First-principles data

crystal; space group; method; result
langasite-type Ba₃Zn₃(TeO₆)(PO₄)₂; -; r2SCAN; "average self-force constant of Ba 103 N/m; average self-force constant of Zn 183 N/m; average self-force constant of P 998 N/m; average self-force constant of Te 740 N/m; average self-force constant of O 278 N/m"
skutterudite iridium triantimonide; -; r2SCAN; "average self-force constant of Ir 259 N/m; average self-force constant of Sb 177 N/m"
O6 Ru1 Y3; #148; r2SCAN; "average self-force constant of Y 230 N/m; average self-force constant of Ru 438 N/m; average self-force constant of O 180 N/m"
Al3 Cu1 Se5; #1; r2SCAN; "average self-force constant of Cu 59 N/m; average self-force constant of Al 169 N/m; average self-force constant of Se 142 N/m"
nickel cobalt pyrophosphate; #5; r²SCAN+U; "average self-force constant of Ni 171 N/m; average self-force constant of Co 145 N/m; average self-force constant of P 1003 N/m; average self-force constant of O 369 N/m"
La2 S6 Sc1 Y1; #14; r2SCAN; "average self-force constant of La 103 N/m; average self-force constant of Y 154 N/m; average self-force constant of Sc 135 N/m; average self-force constant of S 100 N/m"
F5 H4 K1; #88; r2SCAN; "average self-force constant of K 45 N/m; average self-force constant of H 216 N/m; average self-force constant of F 220 N/m"
Au1 O3 Sb1; #12; r2SCAN; "average self-force constant of Au 169 N/m; average self-force constant of Sb 555 N/m; average self-force constant of O 245 N/m"
Cd1 Mg3 O4; #31; r2SCAN; "average self-force constant of Mg 212 N/m; average self-force constant of Cd 160 N/m; average self-force constant of O 198 N/m"
Ca2 O6 Os1; #136; r2SCAN; "average self-force constant of Ca 132 N/m; average self-force constant of Os 848 N/m; average self-force constant of O 224 N/m"
rock-salt CaSe; Fm-3m; r²SCAN+rVV10; "average self-force constant of Ca 81 N/m; average self-force constant of Se 87 N/m"
potassium zirconium phosphate; #167; r2SCAN; "average self-force constant of K 33 N/m; average self-force constant of Zr 398 N/m; average self-force constant of P 1018 N/m; average self-force constant of O 348 N/m"
Ga1 H8 Li1 N4; #4; r²SCAN+rVV10; "average self-force constant of Li 78 N/m; average self-force constant of Ga 357 N/m; average self-force constant of N 599 N/m; average self-force constant of H 261 N/m"
Pd1 Rb2 Te2; #71; r²SCAN+rVV10; "average self-force constant of Rb 27 N/m; average self-force constant of Pd 133 N/m; average self-force constant of Te 91 N/m"
Tl3VSe4; I-43m; r²SCAN+rVV10; "average self-force constant of Tl 27 N/m; average self-force constant of V 330 N/m; average self-force constant of Se 97 N/m"
ZnB4O7; Cmcm; r2SCAN; "average self-force constant of Zn 167 N/m; average self-force constant of B 504 N/m; average self-force constant of O 429 N/m"